Calculated properties

| compound | symmetry | functional | result |
|---|---|---|---|
| hexagonal GaTa4C3 | P63/mmc | PBEsol+DMFT at 600 K with a fixed double counting, paramagnetic | charge gap of the paramagnetic DMFT solution 0.0 eV; mass enhancement m*/m from DFT+DMFT 1.05; γ_DMFT per f.u. 5.8 mJ/(mol K²); DMFT instantaneous local magnetic moment 1.659 Bohr magnetons; long-time μ_loc (DMFT) 0.06 Bohr magnetons |
| Zr3CuZn8 | R3m | r2SCAN meta-GGA | cell volume per atom 16 Å3/atom |